Computed values

NiPdGe2Co4O8 [#12] by MACE-MPA-0 (machine-learned potential) => volume of the unit cell (32 atoms) 352.5 Å³
U2Ta [#191] by MS1 => volume of the unit cell 54.86 Å³, number of formula units Z 1
Hf2NbC3 [C2/m] by r2SCAN => volume of the unit cell 144.4 Å³, number of formula units Z 2
GdGaO3 (gadolinium orthogallate) [#161] by MACE-MPA-0+D3(BJ) (machine-learned potential) => volume of the unit cell (hexagonal axes) 338.0 Å³, number of atoms in the cell 30, volume per atom 11.27 Å³